r²SCAN+rVV10 predicts that C12H8CdI2N2 (C2/c) has a field gradient Vzz (I) of -22.9 ×10²¹ V/m², a field gradient's asymmetry (I) of 0.67, a quadrupole coupling size (I) of 380 MHz and a highest NQR line (I) of 106 MHz.

r²SCAN gives Ag4AuSb (Pm) an absorption of a small sphere in water (400 to 700 nm) of 19 μm²/μm³ and an absorption of a small sphere in water (700 to 1350 nm) of 3.0 μm²/μm³.

r²SCAN gives Fe4NbRh (F-43m) a net magnetic moment of 1.7 μB/atom.

HSE06 gives AgCl6Cs2V (C2/m) a calculated least direct gap of 2.55 eV.

HSE06 gives MnP-type palladium monogermanide (Pnma) a density of states within about 0.4 eV of the Fermi level of 0.215 states/eV per atom.

r²SCAN+rVV10 gives a dilute Ge dopant in black phosphorus (Cmce) (remark: it replaces P) a heat of solution from its element of 0.61 eV, a heat of solution at saturation of 0.65 eV and a change of volume of 1.8 Å³ per solute atom.

r²SCAN predicts that a self-trapped hole in Li8N2Te (I41md) has a trapping energy of 0.24 eV, a level above valence band of 0.68 eV and a distortion energy of 0.44 eV.

r²SCAN gives AlHfMn4 (F-43m) an interband ε2 (3 eV) of 15 and an interband ε2 (5 eV) of 9.2.